A lead atom occupying an indium lattice site (site 3 of 3) in In3GaAl4As8 [Cm] (site fraction 1/6) was studied in DFT-PBEsol, where its theoretical energy gap between occupied and unoccupied states equals 0.000 eV.